## SrLaCuTiO6 in Pmma
r2SCAN+U results
remark: the crystal is unstable
O₂ release energy: 1.14 eV per molecule